formula  symmetry  system  functional  remark  surface energy per unit area [J/m²]
intermetallic YNi₄In₆  P6̄m2  (112̄0) face, treated as non-magnetic  r²SCAN  -  1.0
thallium indium gallium telluride TlIn₂GaTe₄  I222  (010) face  r²SCAN  -  0.2
Sc₃SeS₂  Immm  (001) face, 22.2 Å slab  MS-B86bl  doubtful: it includes the strain energy of another functional's geometry  1.1
gallium vanadium oxide Ga₂V₂O₇  C2/m  (010) face, 4.3 Å slab  PET-OMat-S (machine-learned potential)  -  0.9
Hf5Ru4In  P4/mmm  (110) surface, 6.7 Å film  PET-OMat-S (machine-learned potential)  -  1.8
perovskite CaFeO₃  Pnma  (100) face, top layer 2 O, then Ca  r²SCAN  -  1.0
BaAgScSe₂S  Cmcm  (011) face, top layer Ag, then SeS  r²SCAN  -  0.4
SiB₄CP₄  R3m  (202̄5) face  r²SCAN  may be polar  2.3
Mg3Te2Se  Cc  (101) surface  r2SCAN+rVV10  -  0.5
titanium cobalt arsenide Ti₁₀CoAs₅  I422  (211) face  r²SCAN  -  1.9
CuAu-I-type MnPd  -  (212) face  r²SCAN  -  1.9
MgMo2O4  Fd-3m  (311) surface  r2SCAN+U  may be polar  1.8